Simulation summary

crystal & space group & theory & static dielectric constant κ & experiment \\
\hline
Na$_{2}$P$_{2}$S$_{6}$ & P2$_{1}$/m & r²SCAN & 6 & - \\
Cs$_{2}$SbOF$_{5}$ & I4mm & GGA-PBEsol & 7 & - \\
monoclinic zirconia & P2$_{1}$/c & r²SCAN & 20 & static permittivity = 25 (monoclinic) \\
Ca$_{2}$NiTeO$_{6}$ & P2$_{1}$/c & r2SCAN+U and HSE06 & 12 & - \\